Computed values

Crystal  Space group  Method  Remark  Magnetic moment per formula unit [μB]
Ni3In2VO8  #166  PBE+U  another spin order may be lower  7.0